DFT results

## α-stannous selenide [Pnma, No. 62], shear strain of +4.5% between the [010] and [100] directions
rVV10 results
lowest q = 0 optical phonon frequency ν_opt (minus sign if imaginary): 23.22 cm-1